Simulation summary

Task: estimate the HSE06 result for In2CO (R-3m).
Answer: near-Fermi-level density of states (DOS, window half-width ≈ 0.2 eV) 0.069 states/eV per atom

Task: estimate the BEEF-vdW result for BaAgPb6 (P4/mmm).
Answer: near-Fermi-level density of states (DOS, window half-width ≈ 0.2 eV) 0.438 states/eV per atom

Task: estimate the r²SCAN+rVV10 result for a (11-20)-oriented surface of Zr2Ga (P63/mmc) (9.6 Å film).
Answer: near-Fermi-level density of states (DOS, window half-width ≈ 0.2 eV) 1.020 states/eV per atom

Task: estimate the PBEsol result for FeCo2Al4 (I4/mmm).
Answer: near-Fermi-level density of states (DOS, window half-width ≈ 0.2 eV) 0.444 states/eV per atom, spin polarisation in the vicinity of the Fermi level 7.05 %, polycrystalline shear modulus in the Voigt-Reuss-Hill approximation 103.5 GPa, aggregate Young's modulus Y (VRH) 255.8 GPa, elastic constant C11 292.5 GPa and elastic constant C12 98.52 GPa

Task: estimate the PBEsol result for a (110)-oriented surface of Fe5Co3Pd2 (P4/mmm) (7.7 Å film).
Answer: near-Fermi-level density of states (DOS, window half-width ≈ 0.2 eV) 0.806 states/eV per atom and max. atomic spin moment m_s 3.174 μ_B

Q: What does LAK give for InGa (Cmcm) (on the lattice of InAl)?
A: The near-Fermi-level density of states (DOS, window half-width ≈ 0.2 eV) is 0.363 states/eV per atom and the average Fermi velocity is 12.45 10⁵ m/s.

Q: What does r2SCAN give for WZn2Ga (P4/mmm)?
A: The near-Fermi-level density of states (DOS, window half-width ≈ 0.2 eV) is 0.534 states/eV per atom, the average Fermi velocity is 4.403 10⁵ m/s, the direction-averaged Drude plasma frequency is 5.217 eV, the intraband plasma frequency ω_p (E ∥ ab) is 5.519 eV, the Drude ħω_p (c-axis component) is 4.553 eV and the ρ × λ (directional average) is 12.07 10⁻¹⁶ Ω m².

Task: estimate the PBEsol result for Cd2SnZnO4 (Imm2).
Answer: near-Fermi-level density of states (DOS, window half-width ≈ 0.2 eV) 0.015 states/eV per atom

Task: estimate the HSE06 result for TiCoAgAl (I-4m2).
Answer: near-Fermi-level density of states (DOS, window half-width ≈ 0.2 eV) 0.612 states/eV per atom and average Fermi velocity 3.317 10⁵ m/s

Task: estimate the r2SCAN result for Li2VF6 (P-31m).
Answer: near-Fermi-level density of states (DOS, window half-width ≈ 0.2 eV) 0.575 states/eV per atom, spin polarisation in the vicinity of the Fermi level 100 % and max. atomic spin moment m_s 1.006 μ_B

Q: What does PBEsol give for SrPdCuGe2 (I-4m2) (at 8 GPa)?
A: The near-Fermi-level density of states (DOS, window half-width ≈ 0.2 eV) is 0.461 states/eV per atom.

Task: estimate the PBEsol result for Ce2IrGe (P21/m).
Answer: near-Fermi-level density of states (DOS, window half-width ≈ 0.2 eV) 2.302 states/eV per atom, spin polarisation in the vicinity of the Fermi level 23.92 % and max. atomic spin moment m_s 0.227 μ_B